Computed values

| Formula | Space group | System | Theory | Result |
|---|---|---|---|---|
| cadmium diarsenide | I4<sub>1</sub>22 | (100) surface plane, top layer 2 As, then As, from the bulk band edges | r²SCAN+rVV10 | surface ionization energy 5.4 eV |
| TlBaVO<sub>4</sub> | Pnma | (001) surface plane, top layer Ba, then 2 O, from the bulk band edges | DFT (r2SCAN) | surface ionization energy 4.8 eV |
| ilmenite AgSbO3 | R-3 | (0001) surface | r²SCAN+rVV10 | surface ionization energy 5.6 eV |
| La15GdO24 | C2 | (001) surface, ending in La4O6 over LaO3, from the bulk band edges | DFT (r2SCAN) | surface ionization energy 4.4 eV |
| ordered Hg<sub>0.5</sub>Zn<sub>0.5</sub>S | Cm | (30-1) surface plane, top layer Hg<sub>2</sub>Zn<sub>2</sub>S<sub>3</sub>, then S, from the bulk band edges | hybrid DFT (HSE06) | surface ionization energy 6.4 eV |
| InGeTaO<sub>6</sub> | P4<sub>2</sub>nm | (110) surface plane | DFT (r2SCAN) | surface ionization energy 7.3 eV |
| copper(II) hexafluorotitanate | P-1 | (001) surface plane, top layer half a plane of Cu, then 3 F, from the bulk band edges | hybrid DFT (HSE06) | surface ionization energy 10.4 eV |
| HgCdSe2 | I-42d | (102) surface, ending in HgCdSe2 over HgCdSe2, from the bulk band edges | hybrid DFT (HSE06) | surface ionization energy 6.0 eV |
| LiLaAg<sub>2</sub>P<sub>2</sub> | - | (10-10) thin film, thickness t ≈ 15 Å (ordered-cell indices), Cu substitution at the outermost Ag sites | hybrid DFT (HSE06) | ionization energy 3.5 eV |
| Sr<sub>3</sub>NiIrO<sub>6</sub> | R-3c | (11-20) surface plane | DFT (r2SCAN) | surface ionization energy 2.2 eV |
| Rb<sub>2</sub>AgAsS<sub>4</sub> | P-1 | (001) surface plane, top layer Ag, then 2 S, from the bulk band edges | r²SCAN+rVV10 | surface ionization energy 4.7 eV |